First-principles data

| Crystal | Symmetry | Theory | Result |
|---|---|---|---|
| monoclinic Ca2O6SbSc | C2/m, monoclinic | r2SCAN | Sc quadrupolar coupling constant CQ (absolute value) 5.16 MHz; highest nuclear quadrupole resonance frequency of scandium 1.08 MHz; zz component of the Sb electric-field-gradient tensor in its principal axis system -1.03 ×10²¹ V/m²; asymmetry parameter of the electric field gradient at Sb 0.55; Sb quadrupolar coupling constant CQ (absolute value) 13.5 MHz; highest nuclear quadrupole resonance frequency of antimony 3.85 MHz |
| tetragonal InOSc2Y | P4/mmm, tetragonal | r2SCAN | O quadrupolar coupling constant CQ (absolute value) 0.550 MHz; highest nuclear quadrupole resonance frequency of oxygen 0.165 MHz |
| hexagonal Co2In9Sr | P6/mmm, hexagonal | r2SCAN | Co quadrupolar coupling constant CQ (absolute value) 16.2 MHz; highest nuclear quadrupole resonance frequency of cobalt 3.48 MHz |
| trigonal Ba3Mn2O9Sc | P-3m1, trigonal | r2SCAN+U | Sc quadrupolar coupling constant CQ (absolute value) 1.02 MHz; highest nuclear quadrupole resonance frequency of scandium 0.218 MHz |
| tetragonal GaLaNiPRh | P4/nmm, tetragonal | r2SCAN | Ni quadrupolar coupling constant CQ (absolute value) 1.71 MHz; highest nuclear quadrupole resonance frequency of nickel 0.855 MHz; zz component of the Rh electric-field-gradient tensor in its principal axis system -3.13 ×10²¹ V/m²; asymmetry parameter of the electric field gradient at Rh 0.00; zz component of the Ga electric-field-gradient tensor in its principal axis system -3.88 ×10²¹ V/m²; asymmetry parameter of the electric field gradient at Ga 0.00 |
| tetragonal Br2Cl4Cs2Pu | I4/mmm, tetragonal | r2SCAN+U | Br quadrupolar coupling constant CQ (absolute value) 71.4 MHz; highest nuclear quadrupole resonance frequency of bromine 35.8 MHz; zz component of the Cl electric-field-gradient tensor in its principal axis system 3.92 ×10²¹ V/m²; asymmetry parameter of the electric field gradient at Cl 0.11; Cl quadrupolar coupling constant CQ (absolute value) 7.74 MHz; highest nuclear quadrupole resonance frequency of chlorine 3.88 MHz |
| tetragonal CoCrV4 | P4/mmm, tetragonal | r2SCAN | Co quadrupolar coupling constant CQ (absolute value) 30.7 MHz; highest nuclear quadrupole resonance frequency of cobalt 6.58 MHz |
| cubic Ba5Ge6Pd6 | Im-3m, cubic | r2SCAN | Ge quadrupolar coupling constant CQ (absolute value) 13.8 MHz; highest nuclear quadrupole resonance frequency of germanium 2.30 MHz |
| orthorhombic BeRb2SiTe4 | Fddd, orthorhombic | r2SCAN+rVV10 | Be quadrupolar coupling constant CQ (absolute value) 0.078 MHz; highest nuclear quadrupole resonance frequency of beryllium 0.039 MHz; zz component of the Si electric-field-gradient tensor in its principal axis system -0.43 ×10²¹ V/m²; asymmetry parameter of the electric field gradient at Si 0.55; zz component of the Te electric-field-gradient tensor in its principal axis system 42.6 ×10²¹ V/m²; asymmetry parameter of the electric field gradient at Te 0.49 |
| rhombohedral MgO6Rb2Se2 | R-3m, rhombohedral | r2SCAN | O quadrupolar coupling constant CQ (absolute value) 8.43 MHz; highest nuclear quadrupole resonance frequency of oxygen 2.53 MHz |
| hexagonal GeInMg | P-62m, hexagonal | r2SCAN | In quadrupolar coupling constant CQ (absolute value) 49.2 MHz; highest nuclear quadrupole resonance frequency of indium 7.65 MHz |
| Sc2ZrZn2 | P4/mbm | r2SCAN | Zr quadrupolar coupling constant CQ (absolute value) 34.8 MHz; highest nuclear quadrupole resonance frequency of zirconium 10.4 MHz; zz component of the Zn electric-field-gradient tensor in its principal axis system 6.73 ×10²¹ V/m²; asymmetry parameter of the electric field gradient at Zn 0.11; Zn quadrupolar coupling constant CQ (absolute value) 19.9 MHz; highest nuclear quadrupole resonance frequency of zinc 5.94 MHz |